Eu2Zn4Si3Ge (Amm2) / BLYP+U+SOC (remark: another spin order may be lower) / net moment per formula unit 13.94 μB
hexagonal MnTe$_2$ (P6$_3$/mmc) / hybrid DFT (HSE06) (remark: another spin order may be lower) / net moment per formula unit 3.06 μB
tetragonal Au$_3$Ta$_2$W (P4/mmm) / DFT (r2SCAN) / net moment per formula unit 0.00 μB
monoclinic IMnSbSe$_2$ (C2/m) / r²SCAN+rVV10 / net moment per formula unit 0.00 μB